| Compound | Symmetry | Theory | Result |
|---|---|---|---|
| Sr2Cu2CmRuO9 | P3m1 | DFT (r2SCAN) | total magnetization 4.03 μB per formula unit; net magnetization 0.27 T; P(E_F) -68 % |
| Cm2Cl5 | C2/c | DFT (r2SCAN) | total magnetization 13 μB per formula unit; net magnetization 0.86 T |